DFT results

## SrCuN in P63/mmc
r2SCAN results
volume of the conventional unit cell (Z = 2): 90.54 Å³

## monoclinic K2WO4 (potassium tungstate) in C2/m
r2SCAN results
cell volume (Z = 4): 511.3 Å³
volume per atom: 18.26 Å³

## trigonal Hf2SnSe6 in P-3m1
vdW-DF results
unit-cell volume (9 atoms): 259.5 Å³

## orthorhombic RbIn2 in Imma
r2SCAN+D3(BJ)-ATM results
cell volume: 398.2 Å³
number of formula units Z: 4